First-principles data

C₆H₁₄P₄O₄Te₂ (P1̄), +1.2% biaxial strain in the (001) plane by rVV10 -> average electron effective mass 0.97 m_0